At the r2SCAN+rVV10 level, Hg2Te in Imm2 shows a unit cell volume of 1178 Å³ and a number of formula units Z of 12. According to r²SCAN, Au2BiSc2 in P4/mbm has a unit cell volume (Z = 2) of 214.5 Å³. According to r2SCAN+rVV10, I6PbPt in P-31c has a volume of the conventional unit cell of 639.7 Å³ and a number of formula units Z of 2. According to PET-OMat-S (machine-learned potential), Ga6AlSb3As4 in R3m has a unit cell volume (hexagonal axes) of 1107 Å³ and a number of formula units Z of 3. At the r²SCAN level, Al4As3InN2 in R3m shows a volume of the conventional unit cell (hexagonal axes) of 553.1 Å³ and a number of atoms in the cell of 30. According to MACE-MPA-0 (machine-learned potential), rh-indium oxide has a conventional cell volume (hexagonal axes) of 397.1 Å³, a number of formula units Z of 6 and a volume per atom of 13.24 Å³. At the r2SCAN+U level, Co2O3Sr in Cmcm shows a unit cell volume (24 atoms) of 301.2 Å³. At the r²SCAN level, TiIrCuSn in F-43m shows a conventional cell volume (16 atoms) of 248.2 Å³. At the GGA-PBE level, NpRuZn in Imma shows a unit-cell volume of 205.2 Å³, a number of formula units Z of 4 and a volume per atom of 17.10 Å³. According to r²SCAN, Al3Co4Ti in P4/mmm has a conventional cell volume of 93.24 Å³ and a number of atoms in the cell of 8. At the rMS-RPBEl level, Au2GaY3 in P4/mmm shows a unit cell volume (6 atoms) of 139.2 Å³. According to HSE, Mo2O6V in P42/mnm has a cell volume V of 191.7 Å³ and a number of formula units Z of 2.